Simulation summary

When Mn2W3Sn (Cmmm) is calculated with PBEsol+DMFT, the largest persistent d-electron local moment in the paramagnet is 2.281 Bohr magnetons and the max. instantaneous d moment is 2.888 Bohr magnetons.

When the (11-20) surface of NaRhS2 (P-3m1) (3.6 Å thin film) is calculated with PBEsol+DMFT, the largest persistent d-electron local moment in the paramagnet is 0.189 Bohr magnetons, the max. instantaneous d moment is 1.312 Bohr magnetons and the quasiparticle mass enhancement 1/Z is 1.129.

We ran PBEsol+DMFT on Hf2Ir2Co2GaAl (P-4m2) and found that its largest persistent d-electron local moment in the paramagnet is 0.684 Bohr magnetons, its max. instantaneous d moment is 1.508 Bohr magnetons and its quasiparticle mass enhancement 1/Z is 2.193.

When NbMnRh6 (P4/mmm) is calculated with PBEsol+DMFT, the largest persistent d-electron local moment in the paramagnet is 3.673 Bohr magnetons and the max. instantaneous d moment is 3.832 Bohr magnetons.

When Co8Ni (I4/mmm) is calculated with PBEsol+DMFT, the largest persistent d-electron local moment in the paramagnet is 0.837 Bohr magnetons, the max. instantaneous d moment is 1.640 Bohr magnetons and the quasiparticle mass enhancement 1/Z is 2.394.

We ran PBEsol+DMFT on the (110) surface of MoMnAs (F-43m) (7.9 Å thin film) and found that its largest persistent d-electron local moment in the paramagnet is 1.167 Bohr magnetons, its max. instantaneous d moment is 2.302 Bohr magnetons and its quasiparticle mass enhancement 1/Z is 1.840.

When Zr6FeGa5 (Immm) is calculated with PBEsol+DMFT, the largest persistent d-electron local moment in the paramagnet is 1.479 Bohr magnetons, the max. instantaneous d moment is 2.148 Bohr magnetons and the quasiparticle mass enhancement 1/Z is 1.931.

We ran PBEsol+DMFT on NbSi2 (Cmcm) (-1.2% biaxial strain in the (001) plane) and found that its largest persistent d-electron local moment in the paramagnet is 0.050 Bohr magnetons, its max. instantaneous d moment is 1.702 Bohr magnetons and its quasiparticle mass enhancement 1/Z is 1.058.

When Ca3Nb2TiO9 (P-3m1) is calculated with PBEsol+DMFT, the largest persistent d-electron local moment in the paramagnet is 0.179 Bohr magnetons, the max. instantaneous d moment is 1.470 Bohr magnetons and the quasiparticle mass enhancement 1/Z is 1.201.

When Ta3Rh (Cmcm) is calculated with PBEsol+DMFT, the largest persistent d-electron local moment in the paramagnet is 0.078 Bohr magnetons, the max. instantaneous d moment is 1.278 Bohr magnetons and the quasiparticle mass enhancement 1/Z is 1.034.

When CoRhCl6 (R-3) (12 GPa) is calculated with PBEsol+DMFT, the largest persistent d-electron local moment in the paramagnet is 0.029 Bohr magnetons and the max. instantaneous d moment is 1.207 Bohr magnetons.

When Mo2VSe6 (C2/m) is calculated with PBEsol+DMFT, the largest persistent d-electron local moment in the paramagnet is 0.642 Bohr magnetons, the max. instantaneous d moment is 1.876 Bohr magnetons and the quasiparticle mass enhancement 1/Z is 1.481.

We ran PBEsol+DMFT on BaV3O8 (C2/m) and found that its largest persistent d-electron local moment in the paramagnet is 0.925 Bohr magnetons and its max. instantaneous d moment is 1.528 Bohr magnetons.

When TiFeIrZn (F-43m) is calculated with PBEsol+DMFT, the largest persistent d-electron local moment in the paramagnet is 1.042 Bohr magnetons, the max. instantaneous d moment is 1.988 Bohr magnetons and the quasiparticle mass enhancement 1/Z is 1.876.

We ran PBEsol+DMFT on LuCo2Ni (P4/mmm) and found that its largest persistent d-electron local moment in the paramagnet is 0.818 Bohr magnetons, its max. instantaneous d moment is 1.558 Bohr magnetons and its quasiparticle mass enhancement 1/Z is 2.380.

When Ta2MoN3 (Pmc21) is calculated with PBEsol+DMFT, the largest persistent d-electron local moment in the paramagnet is 0.189 Bohr magnetons, the max. instantaneous d moment is 1.708 Bohr magnetons and the quasiparticle mass enhancement 1/Z is 1.117.

When beta-V2N (P-31m) is calculated with PBEsol+DMFT, the largest persistent d-electron local moment in the paramagnet is 0.137 Bohr magnetons, the max. instantaneous d moment is 1.806 Bohr magnetons and the quasiparticle mass enhancement 1/Z is 1.294.

When ScTiAl4 (F-43m) is calculated with PBEsol+DMFT, the largest persistent d-electron local moment in the paramagnet is 0.267 Bohr magnetons, the max. instantaneous d moment is 1.678 Bohr magnetons and the quasiparticle mass enhancement 1/Z is 1.173.

We ran PBEsol+DMFT on Nb2SnVS8 (Pmm2) and found that its largest persistent d-electron local moment in the paramagnet is 0.911 Bohr magnetons, its max. instantaneous d moment is 1.964 Bohr magnetons and its quasiparticle mass enhancement 1/Z is 1.588.

When ordered MnSi0.5Ge0.5 (P21) (+0.8% equibiaxial strain in (001)) is calculated with PBEsol+DMFT, the largest persistent d-electron local moment in the paramagnet is 0.893 Bohr magnetons, the max. instantaneous d moment is 2.086 Bohr magnetons and the quasiparticle mass enhancement 1/Z is 2.080.

When Co4Ni5In (P4/mmm) is calculated with PBEsol+DMFT, the largest persistent d-electron local moment in the paramagnet is 1.326 Bohr magnetons, the max. instantaneous d moment is 1.772 Bohr magnetons and the quasiparticle mass enhancement 1/Z is 3.341.

We ran PBEsol+DMFT on Sr2WTiO6 (C2/m) (-2.4% uniaxial deformation along [100]) and found that its largest persistent d-electron local moment in the paramagnet is 0.080 Bohr magnetons, its max. instantaneous d moment is 1.302 Bohr magnetons and its quasiparticle mass enhancement 1/Z is 1.058.

When Sr2Ag2CoO2Se2 (I4/mmm) is calculated with PBEsol+DMFT, the largest persistent d-electron local moment in the paramagnet is 2.701 Bohr magnetons and the max. instantaneous d moment is 2.752 Bohr magnetons.

We ran PBEsol+DMFT on cubic perovskite BaNbO3 (+0.5% equibiaxial strain in (111)) and found that its largest persistent d-electron local moment in the paramagnet is 0.200 Bohr magnetons, its max. instantaneous d moment is 1.489 Bohr magnetons and its quasiparticle mass enhancement 1/Z is 1.246.